First-principles data

Q: What does r2SCAN+rVV10 give for AcAg$_{2}$KI$_{6}$ in R$\bar{3}$, no. 148?
A: The formation energy from the elements is -1.08 eV/atom.

Q: What does HSE06 give for Pd$_{2}$Zr$_{2}$La in I4/mmm, no. 139 (remark: doubtful: it includes the strain energy of another functional's geometry)?
A: The formation energy from the elements is -0.56 eV/atom.

Q: What does AM05 give for Ga$_{2}$F$_{3}$ in C2/m, no. 12?
A: The formation energy from the elements is -1.92 eV/atom.

Q: What does PET-OMat-S (machine-learned potential) give for Nb2TaMo2W4 in C2/m?
A: The formation energy from the elements is -0.07 eV/atom.

Task: estimate the SevenNet-0 (machine-learned potential) result for Pd4LiAg2 in Immm.
Answer: formation energy from the elements -0.16 eV/atom

Task: estimate the r2SCAN result for NiVTe2 in P-3m1.
Answer: formation energy from the elements -0.31 eV/atom

Q: What does r2SCAN give for VCu3 in Fm-3m?
A: The formation energy from the elements is 0.16 eV/atom.

Task: estimate the r2SCAN result for Al$_{4}$GaPt in I4$_{1}$/amd, no. 141.
Answer: formation energy from the elements -0.55 eV/atom

Task: estimate the r2SCAN result for SnTmGe in Cmcm, no. 63.
Answer: formation energy from the elements -0.63 eV/atom

Q: What does optB86b-vdW give for MgCa$_{4}$Se$_{5}$ in R$\bar{3}$m, no. 166 (remark: doubtful: it includes the strain energy of another functional's geometry)?
A: The formation energy from the elements is -1.95 eV/atom.

Q: What does r2SCAN give for RuSr$_{3}$O$_{6}$ in P2$_{1}$/c, no. 14?
A: The formation energy from the elements is -2.33 eV/atom.

Experimentally, LaB6 (Pm-3m) has a formation enthalpy of -400 kJ/mol (cubic hexaboride).
Q: What does optB88-vdW give for LaB6 in Pm-3m?
A: The formation energy from the elements is -0.58 eV/atom.